DFT-r2SCAN gives orthorhombic Ni2Sc5 (Ibam) an unscreened Drude plasma energy of 1.88 eV, a minimum unscreened ħω_p over polarizations of 1.56 eV, a lowest plasmon frequency of 12.92 eV, a total solar absorptance of an opaque surface of 48 %, a T_lum (film thickness 10 nm) of 27 % and a width of the energy range where the principal components of Re ε differ in sign of 0.00 eV.
DFT-r2SCAN gives tetragonal ZnAu2AgBa (I-4m2) an unscreened Drude plasma energy of 4.95 eV, a lowest plasmon frequency of 7.50 eV, a negative of the ratio of the real to the imaginary part of the permittivity at 633 nm of 0.79, a total solar absorptance of an opaque surface of 34 %, a T_lum (film thickness 10 nm) of 36 % and a width of the energy range where the principal components of Re ε differ in sign of 0.00 eV.
DFT-r2SCAN predicts that tetragonal Al5PdZr (P4/mmm) has an unscreened Drude plasma energy of 4.90 eV, a minimum unscreened ħω_p over polarizations of 3.25 eV, a lowest plasmon frequency of 16.34 eV, a total solar absorptance of an opaque surface of 43 %, a T_lum (film thickness 10 nm) of 24 % and a width of the energy range where the principal components of Re ε differ in sign of 0.00 eV.
DFT-r2SCAN gives tetragonal RhZr2Y (P4mm) an unscreened Drude plasma energy of 3.75 eV, a minimum unscreened ħω_p over polarizations of 3.11 eV, a lowest plasmon frequency of 11.90 eV, a negative of the ratio of the real to the imaginary part of the permittivity at 633 nm of 0.29, a total solar absorptance of an opaque surface of 40 % and a T_lum (film thickness 10 nm) of 26 %.
DFT-r2SCAN predicts that Y2Au3Al4Si2 (Cmmm) has an unscreened Drude plasma energy of 4.51 eV, a minimum unscreened ħω_p over polarizations of 3.17 eV, a lowest plasmon frequency of 15.51 eV, a negative of the ratio of the real to the imaginary part of the permittivity at 633 nm of 0.30, a total solar absorptance of an opaque surface of 40 % and a T_lum (film thickness 10 nm) of 34 %.
DFT-r2SCAN predicts that monoclinic GaCu2Pd8 (C2/m) has an unscreened Drude plasma energy of 4.09 eV, a minimum unscreened ħω_p over polarizations of 3.56 eV, a negative of the ratio of the real to the imaginary part of the permittivity at 633 nm of 0.54, a total solar absorptance of an opaque surface of 32 %, a T_lum (film thickness 10 nm) of 24 % and a width of the energy range where the principal components of Re ε differ in sign of 0.00 eV.
r2SCAN+rVV10 gives orthorhombic BiAu2Ca2 (Cmmm) an unscreened Drude plasma energy of 5.10 eV, a minimum unscreened ħω_p over polarizations of 3.90 eV, a lowest plasmon frequency of 11.42 eV, a total solar absorptance of an opaque surface of 42 % and a width of the energy range where the principal components of Re ε differ in sign of 0.27 eV.
DFT-r2SCAN gives BaMgAu4Sn2 (R-3m) an unscreened Drude plasma energy of 4.27 eV, a minimum unscreened ħω_p over polarizations of 2.49 eV, a lowest plasmon frequency of 10.94 eV, a negative of the ratio of the real to the imaginary part of the permittivity at 633 nm of 0.43, a total solar absorptance of an opaque surface of 33 % and a T_lum (film thickness 10 nm) of 26 %.
DFT-r2SCAN predicts that cubic Co7Y4Si6 (Im-3m) has an unscreened Drude plasma energy of 2.34 eV, a lowest plasmon frequency of 17.27 eV, a negative of the ratio of the real to the imaginary part of the permittivity at 633 nm of 0.03, a total solar absorptance of an opaque surface of 47 %, a T_lum (film thickness 10 nm) of 23 % and an absorptive part ε2 of the interband dielectric function averaged from 800 to 2500 nm of 26.
DFT-r2SCAN predicts that tetragonal Ga2In2Ca (I4/mmm) has an unscreened Drude plasma energy of 4.86 eV, a minimum unscreened ħω_p over polarizations of 3.31 eV, a lowest plasmon frequency of 12.02 eV, a negative of the ratio of the real to the imaginary part of the permittivity at 633 nm of 0.05, a total solar absorptance of an opaque surface of 36 % and a T_lum (film thickness 10 nm) of 12 %.
DFT-r2SCAN gives orthorhombic BiZnMg6 (Amm2) an unscreened Drude plasma energy of 4.99 eV, a minimum unscreened ħω_p over polarizations of 4.26 eV, a lowest plasmon frequency of 11.44 eV, a negative of the ratio of the real to the imaginary part of the permittivity at 633 nm of 0.85, a total solar absorptance of an opaque surface of 20 % and a T_lum (film thickness 10 nm) of 14 %.
DFT-r2SCAN predicts that hexagonal ZnPdZr (P63/mmc) has an unscreened Drude plasma energy of 4.97 eV, a minimum unscreened ħω_p over polarizations of 4.45 eV, a lowest plasmon frequency of 13.27 eV, a negative of the ratio of the real to the imaginary part of the permittivity at 633 nm of 0.06, a total solar absorptance of an opaque surface of 39 % and a T_lum (film thickness 10 nm) of 18 %.
DFT-r2SCAN gives monoclinic V2Ti2C3 (C2/m) an unscreened Drude plasma energy of 3.42 eV, a minimum unscreened ħω_p over polarizations of 2.68 eV, a lowest plasmon frequency of 12.53 eV, a total solar absorptance of an opaque surface of 47 %, a T_lum (film thickness 10 nm) of 27 % and a width of the energy range where the principal components of Re ε differ in sign of 0.00 eV.
DFT-r2SCAN gives ErMg (Pm-3m) an unscreened Drude plasma energy of 4.41 eV, a lowest plasmon frequency of 11.97 eV, a negative of the ratio of the real to the imaginary part of the permittivity at 633 nm of 0.20, a total solar absorptance of an opaque surface of 43 %, a T_lum (film thickness 10 nm) of 29 % and an absorptive part ε2 of the interband dielectric function averaged from 800 to 2500 nm of 19.
DFT-r2SCAN predicts that tetragonal PtPd9Ti2 (P4/mmm) has an unscreened Drude plasma energy of 3.60 eV, a minimum unscreened ħω_p over polarizations of 2.23 eV, a lowest plasmon frequency of 8.63 eV, a negative of the ratio of the real to the imaginary part of the permittivity at 633 nm of 0.19, a total solar absorptance of an opaque surface of 34 % and a T_lum (film thickness 10 nm) of 12 %.
DFT-r2SCAN predicts that Ga2Al (Cmmm) has an unscreened Drude plasma energy of 11.73 eV, a minimum unscreened ħω_p over polarizations of 11.46 eV, a lowest plasmon frequency of 14.34 eV, a negative of the ratio of the real to the imaginary part of the permittivity at 633 nm of 3.7, a total solar absorptance of an opaque surface of 6 % and a T_lum (film thickness 10 nm) of 8 %.
DFT-r2SCAN predicts that monoclinic Ag5AsSe6 (C2/m) has an unscreened Drude plasma energy of 3.47 eV, a minimum unscreened ħω_p over polarizations of 3.17 eV, a lowest plasmon frequency of 2.02 eV, a width Δ(ħω) of the transparency band above the plasmon of 0.00 eV, a total solar absorptance of an opaque surface of 43 % and a T_lum (film thickness 10 nm) of 48 %.
DFT-r2SCAN gives tetragonal Pt4Sr2GeSb3 (P-4m2) an unscreened Drude plasma energy of 4.47 eV, a minimum unscreened ħω_p over polarizations of 3.15 eV, a lowest plasmon frequency of 13.94 eV, a negative of the ratio of the real to the imaginary part of the permittivity at 633 nm of 0.29, a total solar absorptance of an opaque surface of 41 % and a T_lum (film thickness 10 nm) of 38 %.
DFT-r2SCAN predicts that cubic Ga3RuBa (Pm-3m) has an unscreened Drude plasma energy of 2.90 eV, a lowest plasmon frequency of 12.47 eV, an interband threshold energy Eib of 0.50 eV, a total solar absorptance of an opaque surface of 58 %, a T_lum (film thickness 10 nm) of 28 % and an absorptive part ε2 of the interband dielectric function averaged from 800 to 2500 nm of 7.4.
r2SCAN+rVV10 gives trigonal HgK6O2 (P-31m) an unscreened Drude plasma energy of 1.29 eV, a minimum unscreened ħω_p over polarizations of 1.17 eV, a lowest plasmon frequency of 1.54 eV, a width Δ(ħω) of the transparency band above the plasmon of 0.00 eV, a total solar absorptance of an opaque surface of 68 % and a T_lum (film thickness 10 nm) of 83 %.
DFT-r2SCAN gives orthorhombic Ir6NbMg5 (Immm) an unscreened Drude plasma energy of 5.34 eV, a minimum unscreened ħω_p over polarizations of 4.66 eV, a lowest plasmon frequency of 18.49 eV, a total solar absorptance of an opaque surface of 39 %, a T_lum (film thickness 10 nm) of 22 % and a width of the energy range where the principal components of Re ε differ in sign of 0.00 eV.
DFT-r2SCAN predicts that tetragonal Cu3AsSe4 (I-42m) has an unscreened Drude plasma energy of 1.87 eV, a minimum unscreened ħω_p over polarizations of 1.72 eV, a lowest plasmon frequency of 17.19 eV, a total solar absorptance of an opaque surface of 65 %, a T_lum (film thickness 10 nm) of 44 % and a width of the energy range where the principal components of Re ε differ in sign of 0.00 eV.
DFT-r2SCAN gives Rh5In4Ga (P4/mmm) an unscreened Drude plasma energy of 4.83 eV, a minimum unscreened ħω_p over polarizations of 4.74 eV, a lowest plasmon frequency of 13.41 eV, a total solar absorptance of an opaque surface of 45 %, a T_lum (film thickness 10 nm) of 31 % and a width of the energy range where the principal components of Re ε differ in sign of 0.00 eV.
DFT-r2SCAN predicts that rhombohedral TaTiC2 (R-3m) has an unscreened Drude plasma energy of 6.34 eV, a minimum unscreened ħω_p over polarizations of 6.29 eV, a lowest plasmon frequency of 23.38 eV, a total solar absorptance of an opaque surface of 47 %, a T_lum (film thickness 10 nm) of 47 % and a width of the energy range where the principal components of Re ε differ in sign of 0.00 eV.
DFT-r2SCAN predicts that monoclinic GaIn5Ag4 (C2/m) has an unscreened Drude plasma energy of 6.58 eV, a minimum unscreened ħω_p over polarizations of 6.23 eV, a lowest plasmon frequency of 10.32 eV, a negative of the ratio of the real to the imaginary part of the permittivity at 633 nm of 1.7, a total solar absorptance of an opaque surface of 16 % and a T_lum (film thickness 10 nm) of 19 %.
r2SCAN+rVV10 predicts that tetragonal In4As3Se (I-42m) has an unscreened Drude plasma energy of 3.53 eV, a minimum unscreened ħω_p over polarizations of 3.39 eV, a lowest plasmon frequency of 1.25 eV, a width Δ(ħω) of the transparency band above the plasmon of 0.96 eV, a total solar absorptance of an opaque surface of 65 % and a T_lum (film thickness 10 nm) of 69 %.
DFT-r2SCAN gives cubic AuCuPdMg (F-43m) an unscreened Drude plasma energy of 7.95 eV, a negative of the ratio of the real to the imaginary part of the permittivity at 633 nm of 1.2, a total solar absorptance of an opaque surface of 23 %, a T_lum (film thickness 10 nm) of 44 % and an absorptive part ε2 of the interband dielectric function averaged from 800 to 2500 nm of 7.8.
DFT-r2SCAN predicts that RhPt3B (Immm) has an unscreened Drude plasma energy of 5.25 eV, a minimum unscreened ħω_p over polarizations of 4.99 eV, a lowest plasmon frequency of 23.87 eV, a negative of the ratio of the real to the imaginary part of the permittivity at 633 nm of 0.73, a total solar absorptance of an opaque surface of 29 % and a T_lum (film thickness 10 nm) of 29 %.
DFT-r2SCAN predicts that tetragonal Au2AgSr5 (I4/mcm) has an unscreened Drude plasma energy of 2.37 eV, a minimum unscreened ħω_p over polarizations of 2.09 eV, a lowest plasmon frequency of 4.43 eV, a width Δ(ħω) of the transparency band above the plasmon of 0.00 eV, a negative of the ratio of the real to the imaginary part of the permittivity at 633 nm of 1.1 and a total solar absorptance of an opaque surface of 32 %.
DFT-r2SCAN gives tetragonal In5Mg4Ca (P4/mmm) an unscreened Drude plasma energy of 7.41 eV, a minimum unscreened ħω_p over polarizations of 5.19 eV, a lowest plasmon frequency of 11.42 eV, a negative of the ratio of the real to the imaginary part of the permittivity at 633 nm of 1.0, a total solar absorptance of an opaque surface of 18 % and a T_lum (film thickness 10 nm) of 22 %.
DFT-r2SCAN gives tetragonal AuRhSr4 (P4/mmm) an unscreened Drude plasma energy of 1.77 eV, a minimum unscreened ħω_p over polarizations of 1.64 eV, a lowest plasmon frequency of 7.92 eV, a negative of the ratio of the real to the imaginary part of the permittivity at 633 nm of 0.68, a total solar absorptance of an opaque surface of 42 % and a T_lum (film thickness 10 nm) of 39 %.
DFT-r2SCAN gives cubic Sc4P3S (Pm-3m) an unscreened Drude plasma energy of 3.92 eV, a lowest plasmon frequency of 18.21 eV, a total solar absorptance of an opaque surface of 61 %, a T_lum (film thickness 10 nm) of 42 % and an absorptive part ε2 of the interband dielectric function averaged from 800 to 2500 nm of 5.2.